Crystal	Space group	Case	Method	Remark	Result	measured
Zn<sub>3</sub>SiS<sub>2</sub>F<sub>6</sub>	#164	-	DD-r2SCANH	-	calculated lowest direct bandgap 6.188 eV	-
LaNiAl<sub>4</sub>Ge<sub>2</sub>	#166	-	r2SCAN	-	bulk modulus K 90 GPa	-
Mn<sub>2</sub>TiV<sub>3</sub>(PO<sub>4</sub>)<sub>6</sub>	#1	-	HSE06	-	calculated min. direct gap 1.79 eV	-
K<sub>3</sub>PtF<sub>7</sub>	#127	-	r2SCAN	-	calculated smallest direct gap including spin–orbit coupling (SOC) 3.12 eV	-
MgRh<sub>2</sub>	#194	-	r2SCAN	-	elastic modulus c<sub>11</sub> 284 GPa; elastic modulus c<sub>12</sub> 129 GPa; elastic modulus c<sub>13</sub> 103 GPa; elastic modulus c<sub>33</sub> 286 GPa; elastic modulus c<sub>44</sub> 33.0 GPa	-
Sm2Ti2O5S2	I4/mmm	-	r2SCAN	4f levels left out	E<sub>hull</sub> 0.0 meV/atom; mass density 5.33 g/cm3	-
GeSiO<sub>4</sub>	#152	Ge 3d XPS peak, reference: germanium, in space group 227	r2SCAN	-	binding energy relative to the valence band maximum 28.78 eV; chemical shift of the core level -0.58 eV; core-level shift excluding final-state screening -2.20 eV; final-state screening contribution to the chemical shift 1.62 eV	-
Na<sub>2</sub>I<sub>3</sub>Br<sub>6</sub>	#15	-	r2SCAN+rVV10	-	electric field gradient V<sub>zz</sub> at Na -0.26 ×10²¹ V/m²; quadrupole asymmetry parameter for sodium 0.49; absolute value of the nuclear quadrupole coupling constant of sodium 0.657 MHz; highest ν<sub>NQR</sub>(Na) 0.342 MHz	-
Al2Si2O7	C2/c	N on O's site, site 8f at 0.22 0.27 0.37, in the growth that favours it most	r2SCAN with HSE06 band edges	further charges may be stable	formation energy for E<sub>F</sub> in the middle of the band gap 1.93 eV	-
In<sub>6</sub>ReO<sub>12</sub>	#148	T/K = 300	r2SCAN	-	third-order anharmonic force in classically sampled thermal configurations as a percent of the harmonic force 16; percent 4-phonon contribution to τ⁻¹ of heat-carrying phonons 8; off-diagonal contribution to lattice thermal conductivity in percent 37	-
tetragonal MgF<sub>2</sub> (110)/cubic BaSnO<sub>3</sub> (110) interface, coincidence cell 3	-	-	r2SCAN+rVV10	-	work per unit area to separate the interface into two free surfaces 1.07 J/m2; minimum atom–atom distance between film and substrate 1.96 Å; interface dipole potential 1.88 eV	-
plumbous oxide	#87	-	r2SCAN+rVV10 shifted to the HSE06 gap	-	calculated excess of the optical onset over the energy gap 0.41 eV; direct optical absorption onset E<sub>onset</sub> at 10 μm⁻¹ 2.92 eV; absorption coefficient at 589 nm from direct transitions 0.00 per μm; limiting efficiency of a 0.5-micrometre-thick solar cell based on the direct absorption spectrum 10.4 %	-
In<sub>6</sub>P<sub>5</sub>Sb	#156	V<sub>P</sub><sup>×</sup> center (site 5 of 5), pure-element reservoirs, 36-atom supercell	r2SCAN	-	ΔE<sub>f</sub> 2.05 eV	-
baddeleyite-type hafnium(IV) oxide	-	(001) biaxial strain, ε<sub>∥</sub> = -2.25%, ε<sub>⊥</sub> = 0	PBEsol	-	static dielectric constant κ 16.0	unstrained HfO2 (monoclinic, P21/c): static permittivity 18 (298 K, approximate)
LiAl<sub>3</sub>Si<sub>6</sub>	#51	-	r2SCAN	-	ΔE<sub>f</sub> 0.02 eV atom⁻¹	-
CrMn<sub>4</sub>Co<sub>3</sub>	#123	-	r2SCAN	-	ρλ along the worst axis 27.1 ×10⁻¹⁶ Ω m²; charge-current spin polarization P<sub>j</sub> 66 %	-
ABW-type CsAlSiO<sub>4</sub>	-	-	r2SCAN	-	frequency ω of the strongest infrared-active mode 961 cm^-1; absolute infrared intensity of the most intense band 982 km/mol; infrared intensity sum 4442 km/mol; wavenumber of the highest-lying longitudinal polar phonon 1163 cm^-1	-
Ga8Ge	Fmmm	-	r2SCAN	-	net magnetization 0.00 μ_B/atom	-
Zr<sub>5</sub>FeSn<sub>3</sub>	#193	-	r2SCAN	-	ρλ along the worst axis 43.7 ×10⁻¹⁶ Ω m²; charge-current spin polarization P<sub>j</sub> -8 %	-
zinc-blende ZnTe (110)/rock-salt NdN (100) interface	-	-	r2SCAN+rVV10	-	work per unit area to separate the interface into two free surfaces 0.598 J/m2; minimum atom–atom distance between film and substrate 1.99 Å; interface dipole potential 1.87 eV	-
La<sub>3</sub>AuS<sub>6</sub>	#2	-	r2SCAN+rVV10	-	closest Au–S contact distance 2.36 Å; closest La–S contact distance 2.81 Å	-
KSrNbWO<sub>6</sub>	#47	-	r2SCAN, from the optical spectrum	-	plasma frequency of the conduction electrons 4.48 eV	-
Sc<sub>8</sub>CAs<sub>3</sub>S<sub>3</sub>	#166	Si<sub>As</sub> center, site fraction 1/6	r2SCAN	-	lattice parameter a 7.427 Å; length of lattice vector c 18.44 Å; ⟨d⟩ from the doped site to its 6 NNs 2.636 Å; relative variation of the volume per atom 0.145 %	-
VRh<sub>3</sub>	#221	-	SCAN	-	ΔE<sub>f</sub> -0.45 eV atom⁻¹	-
Sc<sub>3</sub>IrCuNiAl<sub>3</sub>	#189	-	PBEsol	-	electronic density of states near the Fermi level (within about 0.4 eV) 0.830 states/eV per atom	-
YCu<sub>5</sub>S<sub>4</sub>	#162	-	r2SCAN+rVV10	-	ΔE<sub>f</sub> -0.76 eV atom⁻¹	-
Fe<sub>3</sub>Co<sub>4</sub>Pt	#123	-	r2SCAN	-	Co-projected spin moment magnitude from a calculation with spin-orbit coupling 1.96 μ_B; Pt-projected spin moment magnitude from a calculation with spin-orbit coupling 0.41 μ_B; net spin moment with SOC 16.52 μB per formula unit	-
Ru3Rh	P63/mmc	-	r2SCAN	-	unscreened free-carrier plasma energy ħω_p 7.59 eV; minimum Drude plasma frequency over polarization directions 7.31 eV; position of the lowest plasmon resonance 10.41 eV; plasmonic figure of merit −ε′/ε″ at 633 nm 0.00; solar-weighted absorptance of an optically thick sample 26 %; fraction of daylight transmitted by a 10-nm-thick film 6 %	-
W2MoS6	Cm	sheet, 2 layers	r2SCAN+D3(BJ)	-	energy of cleavage 0.47 J/m2	-
Ca<sub>2</sub>Mg<sub>6</sub>Ge<sub>3</sub>	#189	-	r2SCAN	-	ρλ along the worst axis 59.3 ×10⁻¹⁶ Ω m²	-
calcium cyanate	#161	-	r2SCAN, static, by perturbation theory	-	maximum static SHG coefficient for parallel polarizations 3.62 pm/V; powder-averaged static SHG coefficient 2.494 pm/V	-
V5Ge3	I4/mcm	-	r2SCAN	-	ρλ along the worst axis 101 ×10⁻¹⁶ Ω m²	-